DFT results

| crystal | symmetry | system | theory | remark | result |
|---|---|---|---|---|---|
| Ba2SeS | R-3m | interstitial Se, in the growth that favours it most | r2SCAN+rVV10 with HSE06 band edges | - | formation energy (charge +2, Fermi level at VBM) 0.38 eV |
| Pt9ZnGa2 | No. 123 | - | r²SCAN | - | magnitude of C_Q(Ga) 0.335 MHz; highest Ga NQR frequency 0.167 MHz |
| Ca2Pd17 | No. 166 | - | r²SCAN | - | ε″ (interband, 0.5 eV) 103; ε″ (interband, 0.75 eV) 70; ε″ (interband, 1 eV) 44; ε″ (interband, 1.25 eV) 33; ε″ (interband, 1.5 eV) 25; ε″ (interband, 2 eV) 18 |
| GdAuS2 | No. 166 | - | r2SCAN+rVV10 | - | electron effective mass for density of states calculations 1.7 m_0; 300 K effective density of conduction-band states N_C 5.3e+19 per cm³; ΔE to next CB (same spin) 0.16 eV; hole mass 0.63 m_0; density of states effective mass of holes 1.0 m_0; hole effective density of states (Nv) at 300 K 2.5e+19 per cm³ |
| VTa5C6 | No. 12 | - | r²SCAN | - | mean density of states in a window of roughly ±0.4 eV centred on E_F 0.369 states/eV per atom |
| Zr3P2O3 | No. 63 | - | r²SCAN | - | cell volume per atom 18 Å3/atom |
| AmTl9Po6 | I4/m | - | r2SCAN+rVV10 | - | cell volume per atom 34 Å3/atom |
| Pd2SnRuTe6 | No. 166 | - | r2SCAN+rVV10 | - | net magnetic moment μ 0.0 μB per atom |
| TiCoGe | P-62m | +2.4% biaxial strain in the (0001) plane | GGA-PBEsol | - | lowest zone-center optical phonon frequency (negative if imaginary) -44.65 cm⁻¹ |
| BaF2 | No. 189 | - | r²SCAN | - | energy relative to the fluorite phase 23.58 meV atom⁻¹ |
| LiSr2NH2 | Pnma | - | r2SCAN + spin-orbit coupling | The holes are so heavy that they may hop rather than move in bands, which the calculation assumes | σ_a/τ (undoped, 900 K) 0.00067 ×10¹⁸ per Ω m s; undoped electrical conductivity over relaxation time along the b axis at 900 K 0.00035 ×10¹⁸ per Ω m s |
| CuMnVO4 | Cmcm | (100) surface, ending in half a plane of O over CuMnVO2, 2 O and CuMnVO2, from the bulk band edges | r2SCAN+U | - | surface ionization potential 5.3 eV |
| SbOF3 | No. 19 | - | r²SCAN | - | max. phonon frequency 899 cm⁻¹; maximum longitudinal phonon frequency at the Gamma point 899 cm⁻¹; mean vibrational frequency 333 cm⁻¹; Debye temperature from the mean lattice vibrational frequency 640 K; widest gap in the phonon density of states 162 cm⁻¹; zero-point vibrational energy 62.0 meV atom⁻¹ |
| Sc12Co6Ga | No. 204 | - | r²SCAN | - | Sc 3d PDOS at E_F (states/eV/Sc atom) 0.60; Co 3d PDOS at E_F (states/eV/Co atom) 0.49; Ga 4s PDOS at E_F (states/eV/Ga atom) 0.004; Ga 4p PDOS at E_F (states/eV/Ga atom) 0.29 |
| monoclinic InSe | No. 12 | nitrogen dopant on a selenium site (N_Se) | r2SCAN+rVV10 with HSE06 band edges | - | zero-phonon line (ZPL) for electron capture at q = 0 1.26 eV; relaxation energy for electron capture in charge state 0 0.44 eV; ⟨ħω⟩ (e⁻ capture, initial q = 0) 20 meV; Huang–Rhys factor (lower bound) for electron capture in the 0 charge state 21.6; classical electron capture barrier ΔE_b (initial charge 0) 0.38 eV; luminescence band maximum for radiative capture of an electron by the defect with charge 0 0.82 eV |
| Sr2Pt4AgIn3 | P-4m2 | - | r²SCAN | - | 11 component of the elastic stiffness tensor in Voigt notation 106 GPa; 12 component of the elastic stiffness tensor in Voigt notation 70.3 GPa; 13 component of the elastic stiffness tensor in Voigt notation 85.8 GPa; 33 component of the elastic stiffness tensor in Voigt notation 138 GPa; 44 component of the elastic stiffness tensor in Voigt notation 22.9 GPa; 66 component of the elastic stiffness tensor in Voigt notation 29.3 GPa |
| Sr2HgPAs | Cmc21 | - | r²SCAN | - | bulk modulus 46 GPa |
| ordered ZrSe0.5S1.5 | No. 12 | - | r2SCAN+rVV10 | - | theoretical band gap energy E_g of the free-standing monolayer 1.22 eV; theoretical monolayer direct band gap 1.23 eV |
| Zr3GeO8 (001) (I-42m) covered by Ba2HfS4 (001) (I4/mmm) | - | - | r2SCAN+rVV10 | - | interface separation energy 0.883 J/m^2; shortest nearest-neighbor distance across the interface 2.76 Å; dipole-induced potential shift at the interface -1.47 eV |
| Ta4Pt | No. 69 | - | r²SCAN | - | lowest zone-center optical phonon frequency (negative if imaginary) 44.30 cm⁻¹ |
| Ba2Mn2Bi2O | No. 194 | - | r²SCAN | - | θ_CW -422 K |
| W2Ni6Ru | No. 12 | - | r²SCAN | - | D(E_F) 0.75 per eV per atom |
| Ba2YMgTe5 | Cmc21 | - | r2SCAN+rVV10 | - | N(E_F) including spin-orbit coupling 0.45 per eV per atom |
| ZnSiAs2 (100) (I-42d) covered by TmMg (100) (Pm-3m) | - | - | r2SCAN+rVV10 with HSE06 band edges | this method failed a lab check: a barrier's change between two metals on one substrate; 4f levels left out | barrier height Φ_Bn 1.00 eV; barrier height Φ_Bp 0.69 eV |
| alpha-Ge3N4 | - | negative charge carriers (e⁻) | r2SCAN + spin-orbit coupling | - | thermopower at 900 K for a doping level of 1e+18 cm⁻³ -466 μV/K; thermopower at 900 K for a doping level of 1e+19 cm⁻³ -272 μV/K; thermopower at 900 K for a doping level of 1e+20 cm⁻³ -107 μV/K |
| CsN3O4 | No. 29 | - | HSE06 | - | theoretical minimum vertical gap between the valence and conduction bands 4.60 eV; theoretical band gap including spin-orbit coupling 4.60 eV |
| As2TeSe2 | No. 166 | - | r2SCAN + spin-orbit coupling | The undoped crystal's own electrons and holes change the coefficient by 10 μV/K or more up to 10¹⁹ per cm³ at 600 K and up to 10²⁰ at 900 K, and the second set's often at heavier doping and lower temperature too. Those values, of which some even have their sign reversed, hang on the gap, and on giving electrons and holes the same relaxation time. r2SCAN usually makes a gap too narrow. HSE06 gives these bands a gap of 0.52 eV | intrinsic σ/τ at 300 K 0.011 ×10¹⁸ per Ω m s; intrinsic σ/τ at 600 K 0.63 ×10¹⁸ per Ω m s; intrinsic σ/τ at 900 K 3.1 ×10¹⁸ per Ω m s |
| HfTi6Nb | Amm2 | - | r²SCAN | - | bare plasma frequency ω_pl 1.59 eV; RMS Fermi velocity 1.32 ×10⁵ m/s; ρλ 29.6 ×10⁻¹⁶ Ω m²; ω_p,min 1.43 eV; maximum Drude plasma frequency 1.82 eV; ρ_0λ along the best axis 21.4 ×10⁻¹⁶ Ω m² |
| SrNi2AsN | No. 63 | - | r²SCAN | - | mean Bader basin volume V_Bader of Sr 15.8 Å3; mean Bader basin volume V_Bader of Ni 12.5 Å3; mean Bader basin volume V_Bader of As 20.1 Å3; mean Bader basin volume V_Bader of N 13.0 Å3 |
| La2Cu2Au | C2/m | - | r²SCAN | - | cell volume per atom 24 Å3/atom |
| K2Pd(SO4)2 | No. 2 | absolute temperature 300 K | r²SCAN | - | median group speed of heat-carrying modes in the direction of poorest heat conduction 1.2 km s⁻¹ |
| EuZn2Sn2 | No. 11 | - | r²SCAN | - | bare plasma frequency ω_pl 3.49 eV; RMS Fermi velocity 7.82 ×10⁵ m/s; ρλ 35.3 ×10⁻¹⁶ Ω m²; ω_p,min 1.20 eV; maximum Drude plasma frequency 4.64 eV; ρ_0λ along the best axis 22.3 ×10⁻¹⁶ Ω m² |